BaMg2Si2 (I4/mmm)
functional: r²SCAN
resistivity rise at 300 K: 0.37 % per K
resistivity at 77 K: 8.9 μΩ cm
resistivity of 8nm wire along best of three axes at 300 K: 120 μΩ cm
current weighted mean free path at 300 K: 10 nm
Drude lifetime at 300 K: 20 fs
electronic thermal conductivity by Wiedemann Franz at 300 K: 11 W/(m K)

pure-silica chabazite (SiO2) (R-3m)
functional: r²SCAN
hole mass (along c): 38 m_e

Hf2GaBi3 (P-4m2)
functional: PET-MAD-S 1.6 (machine-learned potential)
remark: without LO-TO splitting
highest zone-center phonon frequency: 161 cm⁻¹

ThIr2Ge2 (P4/nmm)
functional: r²SCAN
elastic constant (C11): 276 GPa
elastic constant (C12): 132 GPa
elastic constant (C13): 153 GPa
elastic constant (C33): 277 GPa
elastic constant (C44): 78.2 GPa
elastic constant (C66): 64.1 GPa

cesium iodate (R3m), biaxial ε_∥ = -1.6%, (0001) plane
functional: mBJ
hole mass (harmonic mean over directions): 1.001 m_e

WMoTeSeS2 (P3m1)
functional: r2SCAN+rVV10
interband ε2 (0.5 eV): 0.04
interband ε2 (0.75 eV): 0.10
interband ε2 (1 eV): 1.2
interband ε2 (1.25 eV): 2.0
interband ε2 (1.5 eV): 3.9
interband ε2 (2 eV): 8.3

NbSbO4 (Pna2_1)
functional: r2SCAN shifted to the HSE06 gap
refractive index at 589 nm (along a): 2.43
refractive index at 589 nm (along b): 2.38
refractive index at 589 nm (along c): 2.41
measured: refractive index = 2.3977 (stibiocolumbite, single crystal, at 589 nm, least principal value), refractive index = 2.42 (stibiocolumbite, at 589 nm, least principal value)

Sr3Ir2Sb4 (C2/m)
functional: r2SCAN+rVV10
mean interband ε2 from 800 to 2500 nm: 25

Sr2Zn2P3 (C2/m)
functional: r²SCAN
volume: 22.0 Å³ per atom

LaRu2SiAs (I4mm), at 2 GPa
functional: PET-MAD-S 1.6 (machine-learned potential)
lowest optical phonon at the zone centre (negative if imaginary): 101.3 cm⁻¹

TiV2Ga (Cmcm)
functional: r²SCAN
electrons per atom (filled shells, Ti 3d): 2.9
band centre from the Fermi level (filled shells, Ti 3d): -1.28 eV
electrons per atom (filled shells, V 3d): 4.0
band centre from the Fermi level (filled shells, V 3d): -1.45 eV
electrons per atom (filled shells, Ga 4s): 1.2
band centre from the Fermi level (filled shells, Ga 4s): -6.71 eV

CdSe0.886S0.114 (F-43m), random alloy
functional: HSE
calculated band gap: 1.57 eV

MgAg2SiS4 (P-42m)
functional: mBEEF
volume: 21.9 Å³ per atom

Mg2ZrAu (R-3)
functional: r²SCAN
formation energy: -0.33 eV per atom

Fe7SnAl4 (P-3m1)
functional: HISS
calculated band gap: 0.00 eV

Pb (111) on a TiAl-terminated antiperovskite-structured Ti3AlN (001) substrate
functional: r2SCAN+rVV10
work of separation: 1.73 J/m²
work of adhesion (at most twice the metal's surface energy): 0.931 J/m²
contact angle: 0 degrees
spacing: 2.40 Å

C22H44N2O4 (P-1)
functional: r2SCAN+rVV10
electrons per atom (filled shells, N 2p): 3.8
band centre from the valence band top (filled shells, N 2p): -4.65 eV

CaY7Ag2GeSi6As3 (Cm), (20-3) surface
functional: r²SCAN
surface energy: 0.92 J/m²

ZrRuSe (F-43m)
functional: HSE
volume: 18.4 Å³ per atom

Mg12Co3Ru5 (R3)
functional: r²SCAN
formation energy: -0.03 eV per atom

LaPdPtSi2 (P4/nmm)
functional: r²SCAN
volume: 18.3 Å³ per atom

HfSnS4 (P3m1)
functional: HSE06+D3
lowest optical phonon at the zone centre (negative if imaginary): 16.72 cm⁻¹

La4Cu3MoO12 (P2_1/m), (100) face, outermost layer 4 O, subsurface 2 Cu, from the bulk band edges
functional: HSE
surface ionization energy: 6.59 eV

WMo, (111) film, about 7 Å thick, with Ru for the outermost W
functional: HSE
work function: 4.51 eV